With r2SCAN, we obtain for HfTaCN [R-3m] a mass density of 14.02 g/cc, an energy of cohesion of 7.88 eV/atom and a density of states at the Fermi energy of 0.33 per eV per atom.